Simulation summary

Within r²SCAN, tetragonal ZnIr6Ru (P4/mmm) is found to have a calculated band gap with spin-orbit coupling of 0.00 eV.
Within r²SCAN, Ag2SnAsS4 (P1) is found to have a unscreened plasma energy of free electrons of 2.13 eV, a least unscreened plasma energy over polarisations of 1.55 eV, a lowest plasmon of 17.20 eV, a sunlight absorbed by an opaque piece of 66 %, a daylight through a 10 nm film of 41 % and a width of hyperbolic range of 0.00 eV.